DFT results

formula  symmetry  system  method  remark  result
rhombohedral ordered Mg$_{0.8}$Zn$_{0.2}$Se  R3m  uniaxial strain ∥ [1$\bar{1}$00]: +1.5%  GGA-PBEsol  -  V/N 25.5 Å^3/atom
orthorhombic Ba$_{3}$PN  Pmc2$_{1}$  -  r2SCAN + SOC  -  magnitude of the valence-band spin splitting 63 meV; CB spin splitting 0.00 meV
tetragonal BeCo$_{2}$  I4/mmm  -  PBEsol+DMFT at 600 K with a fixed double counting  -  proportion of states on the magnetic ions at the poorer edge of the DMFT band gap, defined as 0 if the gap is absent or set by a broad band 0.00 %
orthorhombic Mn$_{6}$Mo$_{2}$Si$_{2}$B$_{3}$  Pmmn  -  r²SCAN  -  V/N 11.5 Å^3/atom
orthorhombic Ti$_{4}$SiC$_{2}$(130) slab  Cmcm  Si-terminated, with Ti beneath  r²SCAN  -  WF 4.15 eV
K2Y2HfTe6  C2/m  -  r2SCAN+rVV10  -  d$_{NN}$(Hf–Te) 2.91 angstrom; d$_{NN}$(Y–Te) 3.07 angstrom; d$_{NN}$(K–Te) 3.46 angstrom
CdS(0001)B (P6$_{3}$mc) grown on Bi$_{2}$Se$_{3}$O$_{10}$(100) (C2/c), coincidence cell 2  -  -  r2SCAN+rVV10 with HSE06 band edges  -  hole barrier from CdS into Bi$_{2}$Se$_{3}$O$_{10}$ 2.24 eV; electron barrier from Bi$_{2}$Se$_{3}$O$_{10}$ into CdS -0.260 eV
sulvanite Cu3NbS4  P-43m  F on S's site, in the growth that favours it most  r2SCAN with HSE06 band edges  -  formation energy E$_{f}$ of the defect with charge +1 for a Fermi level at the top of the valence band 0.50 eV; formation energy E$_{f}$ of the defect with charge 0 for a Fermi level at the top of the valence band 2.25 eV; formation energy E$_{f}$ of the defect with charge -1 for a Fermi level at the top of the valence band 4.75 eV
orthorhombic Rh$_{2}$O$_{3}$  Pbcn  C substituting for O (CO), crystallographic site 4c, frac. coords. [0, 0.55, 0.25]  r2SCAN with HSE06 band edges  further charges may be stable  emission FWHM at 300 K for hole capture in charge state -1 0.30 eV
triclinic C$_{32}$H$_{16}$I$_{2}$N$_{8}$Sn  P$\bar{1}$  -  r2SCAN+rVV10  -  principal EFG component V$_{zz}$ at the Sn site 13.1 ×10²¹ V/m²; η$_{Q}$(Sn) 0.17; principal EFG component V$_{zz}$ at the I site 40.7 ×10²¹ V/m²; η$_{Q}$(I) 0.01; size of the I NMR quadrupolar coupling C$_{Q}$ 677 MHz; highest pure quadrupole resonance frequency of iodine 203 MHz
Ag3Sc3HfTe8  R-3m  -  r2SCAN+rVV10  -  theoretical E$_{g}$ 0.33 eV
orthorhombic Ni$_{2}$MgY  Amm2  -  r²SCAN  -  energy width ΔE of the hyperbolic window 0.00 eV; mean imaginary dielectric constant ε₂ due to interband transitions at wavelengths of 800 to 2500 nm 42